Computed values

| formula | space group | method | result |
|---|---|---|---|
| Sr₄BaS₅ | I4/mmm | WC | volume of the unit cell 560.3 Å³; number of formula units Z 2 |
| Li₃Ce₂ThSe₆ | C2/m | r²SCAN | volume of the unit cell (Z = 2) 603.1 Å³ |
| Co₄Pt₅Sb | P4/m | r²SCAN | volume of the unit cell (Z = 1) 143.6 Å³; volume per atom 14.36 Å³ |
| Ba2SrCaSe4 | P2/m | r²SCAN | volume of the unit cell (8 atoms) 259.8 Å³ |
| BaSrZr₂O₆ | Fm3̄m | PET-MAD-S 1.6 (machine-learned potential) | volume of the unit cell 581.9 Å³; number of formula units Z 4 |
| alpha-lithamide | - | r2SCAN+rVV10 | volume of the unit cell (Z = 8) 245.4 Å³; volume per atom 7.670 Å³ |
| FePd₆Ir | P4/mmm | PET-OMat-S (machine-learned potential) | volume of the unit cell (8 atoms) 118.7 Å³; volume per atom 14.84 Å³ |
| TaPd₂Ni | I4/mmm | PET-OMat-S (machine-learned potential) | volume of the unit cell (8 atoms) 116.2 Å³; volume per atom 14.53 Å³ |
| Os₂AuZn₄Ga | R3̄m | PET-OMAD-S (machine-learned potential) | volume of the unit cell (hexagonal axes) 335.9 Å³; number of formula units Z 3; volume per atom 14.00 Å³ |
| LaCrF₆ | R3̄ | r2SCAN+U | volume of the unit cell (hexagonal axes, Z = 3) 282.5 Å³ |
| Hf₂TcIr | P4/mmm | r²SCAN | volume of the unit cell (4 atoms) 68.80 Å³ |
| cubic dithallium trioxide | - | B3LYP | volume of the unit cell 1220 Å³; number of atoms in the cell 80 |
| rutile ZnF2 | P42/mnm | GGA-PBE | volume of the unit cell 73.47 Å³; number of atoms in the cell 6; volume per atom 12.24 Å³ |
| Fe₄CoSi₅ | R3̄m | r²SCAN | volume of the unit cell (hexagonal axes) 306.9 Å³; number of atoms in the cell 30 |
| Co2AgAl | P3m1 | EAM (force field) | volume of the unit cell (4 atoms) 56.09 Å³; volume per atom 14.02 Å³ |
| Cu₅PtCl₁₂ | C2/m | r2SCAN+U+rVV10 | volume of the unit cell (36 atoms) 753.5 Å³ |